When Hf3ZrO8 (I-42m) is calculated with r²SCAN, the volume of the unit cell is 267.6 Å³, the number of atoms in the cell is 24 and the volume per atom is 11.15 Å³.